DFT results

Task: estimate the r²SCAN+rVV10 result for melt-quenched amorphous Si₂₆.₈B₈.₅O₆₁.₅N₃.₂ (remark: a learned potential made the glass).
Answer: harmonic heat capacity (500 K) 1.01 J/(g K) and harmonic heat capacity (600 K) 1.09 J/(g K)

Q: What does DFT (r2SCAN) give for Rb₃IO₄ (Imm2)?
A: The volume is 21.8 Å³ per atom.

Task: estimate the DFT-PBEsol result for KRb₂P (Fm3̄m).
Answer: lowest optical phonon at the zone centre (negative if imaginary) 62.85 cm⁻¹ and birefringence (extraordinary less ordinary index) 0.000

Task: estimate the DFT (r2SCAN) result for Rh₄Ga₃Si (I4/mmm).
Answer: reflectance (450 nm) 46 %, reflectance (550 nm) 47 %, reflectance (633 nm) 49 % and reflectance (650 nm) 50 %

Q: What does DFT (r2SCAN) give for Li₂CeTmSe₄ (P2/m) (remark: 4f levels left out)?
A: The energy above hull is 10 meV/atom, the density is 5.54 g/cm³ and the net moment without the 4f moments of Tm is 1 μB per formula unit.

Task: estimate the revPBE+D3 result for Sr₃Cu₂Sc₂O₅S₂ (I4/mmm).
Answer: energy of formation -2.45 eV per atom

Q: What does DFT (r2SCAN) give for Ti₄WRu₅ (P4/mmm)?
A: The mean Bader basin volume (Ti) is 9.0 Å³, the mean Bader basin volume (W) is 15.1 Å³ and the mean Bader basin volume (Ru) is 18.7 Å³.

Q: What does hybrid DFT (HSE06) give for NaGaSe₂ (P3̄m1)?
A: The lowest optical phonon at the zone centre (negative if imaginary) is 104.6 cm⁻¹.